magnesium silver tin sulfide MgAg2SnS4 in P-42m / mBEEF / cell volume V 193.9 Å³ / number of formula units Z 1
Ge3Si7 in Cm / PET-MAD-S 1.6 (machine-learned potential) / cell volume V 417.5 Å³ / number of formula units Z 2
aluminum gallium nitride AlGa5N6 in Cm / GFN1-xTB (tight binding) / cell volume V 308.4 Å³ / number of formula units Z 2
In4Si3GeO14 in Pm / r2SCAN+rVV10 / cell volume V (22 atoms) 260.5 Å³
WTeSe in Cm / r2SCAN+rVV10 / cell volume V 425.2 Å³ / number of atoms in the cell 18
InAgCsFrCl6 in F-43m / DFT-PBEsol / cell volume V 1128 Å³ / number of formula units Z 4
BaPtP2 in P2/m / MS2 / cell volume V (4 atoms) 92.41 Å³
rock-salt indium nitride in Fm-3m / rev-vdW-DF2 / cell volume V 105.1 Å³ / number of formula units Z 4
lanthanum iron oxide La2FeO5 in P21/c / DFT-HSE06 / cell volume V 487.4 Å³ / number of atoms in the cell 32 / volume per atom 15.23 Å³
ordered HfIn0.5Ga0.5 in P4/mmm / optB86b-vdW / cell volume V (4 atoms) 78.22 Å³
Ba-Hg-Pb compound BaHgPb in P63/mmc / SevenNet-0 (machine-learned potential) / cell volume V 217.1 Å³ / number of atoms in the cell 6
YLuAl2O6 in P-3m1 / PET-OMat-S+D3(BJ) (machine-learned potential) / cell volume V 114.9 Å³ / number of atoms in the cell 10
Nb-Zn-Al compound NbZnAl2 in I-4m2 / DFT-r2SCAN / cell volume V (Z = 2) 124.7 Å³ / volume per atom 15.59 Å³
platinum tin oxide PtSnO2 in R-3m / PET-OMat-S (machine-learned potential) / cell volume V (hexagonal axes, Z = 3) 181.6 Å³ / volume per atom 15.13 Å³
ordered MgS0.5Se0.25Te0.25 in Cmmm / PET-OMat-S (machine-learned potential) / cell volume V (16 atoms) 334.9 Å³ / volume per atom 20.93 Å³
Hf-Zr-Mo-Cr compound HfZrMo3Cr in R3m / DFT-r2SCAN / cell volume V (hexagonal axes, Z = 3) 310.8 Å³
cadmium carbide Cd2C3 in C2/m / DFT-r2SCAN / cell volume V (Z = 2) 151.2 Å³ / volume per atom 15.12 Å³
magnesium bromide (MgBr2) in I-42d / GAM / cell volume V (12 atoms) 426.3 Å³ / volume per atom 35.53 Å³
magnesium iridium cobalt carbide MgIr2CoC in P4/mmm / DFT (LDA) / cell volume V (5 atoms) 60.65 Å³
Nd-Co-Al compound NdCoAl4 in Pmma / DFT-PBE / cell volume V 213.1 Å³ / number of formula units Z 2
ordered Ge0.375Si0.625 in Cm / PET-MAD-S 1.6 (machine-learned potential) / cell volume V 337.1 Å³ / number of atoms in the cell 16
hafnium ruthenium silicide HfRuSi2 in Immm / DFT-r2SCAN / cell volume V 721.9 Å³ / number of atoms in the cell 48 / volume per atom 15.04 Å³
RuRh2 in P-3m1 / DFT-PBEsol / cell volume V 40.36 Å³ / number of atoms in the cell 3
LaNF in C2/m / DFT-r2SCAN / cell volume V 191.9 Å³ / number of atoms in the cell 12